Task: estimate the r2SCAN meta-GGA result for orthorhombic Al10Ge2O19 (Cmc2_1, No. 36).
Answer: stiffness coefficient c11 333 GPa, stiffness coefficient c12 103 GPa, stiffness coefficient c13 142 GPa, stiffness coefficient c22 232 GPa, stiffness coefficient c23 82.6 GPa and stiffness coefficient c33 237 GPa

Task: estimate the r2SCAN+U result for olivine MnFeSiO4.
Answer: stiffness coefficient c44 53.5 GPa, stiffness coefficient c55 59.5 GPa and stiffness coefficient c66 29.2 GPa

Q: What does r2SCAN meta-GGA give for CaYB12 (P4/mmm)?
A: The stiffness coefficient c11 is 473 GPa, the stiffness coefficient c12 is 16.4 GPa, the stiffness coefficient c13 is 15.6 GPa, the stiffness coefficient c33 is 471 GPa, the stiffness coefficient c44 is 47.2 GPa and the stiffness coefficient c66 is 45.8 GPa.

Task: estimate the r2SCAN meta-GGA result for monoclinic Ca2Y3S6 (C2/m, No. 12).
Answer: stiffness coefficient c46 12.5 GPa

Task: estimate the r2SCAN+rVV10 result for Ba6BiTe2I3 (C2/m).
Answer: stiffness coefficient c46 11.9 GPa

Q: What does r2SCAN meta-GGA give for monoclinic La3Mg7Ag4 (C2/m, No. 12)?
A: The stiffness coefficient c44 is 24.8 GPa, the stiffness coefficient c55 is 9.1 GPa, the stiffness coefficient c66 is 11.9 GPa, the stiffness coefficient c15 is -7.5 GPa, the stiffness coefficient c25 is -2.4 GPa and the stiffness coefficient c35 is 4.1 GPa.

Q: What does r2SCAN+rVV10 give for monoclinic La4Bi2SbAs (P2/m, No. 10)?
A: The stiffness coefficient c44 is 48.6 GPa, the stiffness coefficient c55 is 48.6 GPa, the stiffness coefficient c66 is 35.1 GPa, the stiffness coefficient c15 is -18.3 GPa, the stiffness coefficient c25 is 18.4 GPa and the stiffness coefficient c35 is 0.2 GPa.

Q: What does r2SCAN meta-GGA give for triclinic Ba3P4O13 (P-1, No. 2)?
A: The stiffness coefficient c24 is 6.0 GPa, the stiffness coefficient c25 is -0.6 GPa, the stiffness coefficient c26 is 8.8 GPa, the stiffness coefficient c34 is -10.0 GPa, the stiffness coefficient c35 is -10.4 GPa and the stiffness coefficient c36 is 6.7 GPa.

Q: What does r2SCAN meta-GGA give for Co2Ni8Rh (C2/m)?
A: The stiffness coefficient c11 is 370 GPa, the stiffness coefficient c12 is 185 GPa, the stiffness coefficient c13 is 111 GPa, the stiffness coefficient c22 is 298 GPa, the stiffness coefficient c23 is 194 GPa and the stiffness coefficient c33 is 368 GPa.

Task: estimate the r2SCAN+rVV10 result for Y2CoC (Immm).
Answer: stiffness coefficient c44 37.9 GPa, stiffness coefficient c55 44.1 GPa and stiffness coefficient c66 21.7 GPa

Q: What does r2SCAN meta-GGA give for hexagonal ScZr5Ga3 (P6_3/mcm, No. 193)?
A: The stiffness coefficient c11 is 182 GPa, the stiffness coefficient c12 is 94.1 GPa, the stiffness coefficient c13 is 51.2 GPa, the stiffness coefficient c33 is 200 GPa and the stiffness coefficient c44 is 61.1 GPa.

Task: estimate the r2SCAN meta-GGA result for o-P2O5.
Answer: stiffness coefficient c11 115 GPa, stiffness coefficient c12 41.4 GPa, stiffness coefficient c13 35.5 GPa, stiffness coefficient c22 159 GPa, stiffness coefficient c23 11.4 GPa and stiffness coefficient c33 35.4 GPa

Q: What does r2SCAN meta-GGA give for orthorhombic CoNiP2 (Pmc2_1, No. 26)?
A: The stiffness coefficient c11 is 262 GPa, the stiffness coefficient c12 is 90.5 GPa, the stiffness coefficient c13 is 137 GPa, the stiffness coefficient c22 is 243 GPa, the stiffness coefficient c23 is 137 GPa and the stiffness coefficient c33 is 314 GPa.

Q: What does r2SCAN+rVV10 give for triclinic C14H32Br6P2Se (P-1, No. 2)?
A: The stiffness coefficient c11 is 29.1 GPa, the stiffness coefficient c12 is 7.5 GPa, the stiffness coefficient c13 is 7.4 GPa, the stiffness coefficient c22 is 20.1 GPa, the stiffness coefficient c23 is 8.5 GPa and the stiffness coefficient c33 is 35.8 GPa.

Q: What does r2SCAN meta-GGA give for rhombohedral Ca3Mg2Al7 (R-3m, No. 166)?
A: The stiffness coefficient c11 is 109 GPa, the stiffness coefficient c12 is 23.8 GPa, the stiffness coefficient c13 is 31.8 GPa, the stiffness coefficient c33 is 115 GPa, the stiffness coefficient c44 is 38.7 GPa and the stiffness coefficient c14 is -0.8 GPa.

Q: What does r2SCAN meta-GGA give for orthorhombic Sr2GaTiS5 (Cmc2_1, No. 36)?
A: The stiffness coefficient c11 is 122 GPa, the stiffness coefficient c12 is 29.2 GPa, the stiffness coefficient c13 is 33.3 GPa, the stiffness coefficient c22 is 76.5 GPa, the stiffness coefficient c23 is 39.5 GPa and the stiffness coefficient c33 is 77.4 GPa.

Q: What does r2SCAN+U give for AgMo(SO4)2 (C2/m)?
A: The stiffness coefficient c11 is 71.5 GPa, the stiffness coefficient c12 is 36.8 GPa, the stiffness coefficient c13 is 25.1 GPa, the stiffness coefficient c22 is 139 GPa, the stiffness coefficient c23 is 54.1 GPa and the stiffness coefficient c33 is 64.2 GPa.

Q: What does r2SCAN+rVV10 give for orthorhombic C3H5CdNO2S (P2_12_12_1, No. 19)?
A: The stiffness coefficient c44 is 12.9 GPa, the stiffness coefficient c55 is 15.9 GPa and the stiffness coefficient c66 is 26.2 GPa.

Q: What does r2SCAN meta-GGA give for cubic Ni21InB20 (Pm-3m, No. 221)?
A: The stiffness coefficient c11 is 392 GPa, the stiffness coefficient c12 is 147 GPa and the stiffness coefficient c44 is 91.6 GPa.

Q: What does r2SCAN meta-GGA give for La2AuSi2 (C2/m)?
A: The stiffness coefficient c44 is 51.9 GPa, the stiffness coefficient c55 is 41.0 GPa, the stiffness coefficient c66 is 44.4 GPa, the stiffness coefficient c15 is -12.0 GPa, the stiffness coefficient c25 is 0.3 GPa and the stiffness coefficient c35 is -19.6 GPa.

Task: estimate the r2SCAN meta-GGA result for AlB2-type ScB2 (P6/mmm, No. 191).
Answer: stiffness coefficient c11 514 GPa, stiffness coefficient c12 46.7 GPa, stiffness coefficient c13 64.4 GPa, stiffness coefficient c33 397 GPa and stiffness coefficient c44 189 GPa

Q: What does r2SCAN meta-GGA give for orthorhombic Ca3RhN3 (Cmcm, No. 63)?
A: The stiffness coefficient c44 is 52.4 GPa, the stiffness coefficient c55 is 43.4 GPa and the stiffness coefficient c66 is 42.0 GPa.

Task: estimate the r2SCAN meta-GGA result for orthorhombic Mg4In3 (Immm, No. 71).
Answer: stiffness coefficient c11 70.3 GPa, stiffness coefficient c12 32.7 GPa, stiffness coefficient c13 34.8 GPa, stiffness coefficient c22 81.7 GPa, stiffness coefficient c23 30.4 GPa and stiffness coefficient c33 70.6 GPa

Q: What does r2SCAN meta-GGA give for Pd3Cu3In2 (Pmmm)?
A: The stiffness coefficient c44 is 72.3 GPa, the stiffness coefficient c55 is 65.3 GPa and the stiffness coefficient c66 is 72.6 GPa.